K2CuO2 in Immm by r²SCAN+U -> total spin moment 0.00 μB per formula unit
Sr3LaTi4N8 in P4mm by r²SCAN -> magnetic moment per formula unit 0.00 μB